Task: estimate the r²SCAN with HSE06 band edges result for a substitutional lithium impurity at the magnesium site (LiMg) in magnesium metasilicate orthopyroxene (8c lattice site at (0.14, 0.12, 0.51) in reduced coordinates) (remark: further charges may be stable).
Answer: zero-phonon line (ZPL) for electron capture at q = 0 4.71 eV, Franck-Condon shift dFC for capture of an electron by a center of charge 0 1.50 eV, mean energy of the phonons coupled to electron capture by a center of charge 0 86 meV, lower bound on the Huang–Rhys factor S for electron capture in charge state 0 17.4, classical barrier for electron capture by multiphonon emission at a center of charge 0 1.73 eV and luminescence peak if a centre of charge 0 captures an electron radiatively 3.21 eV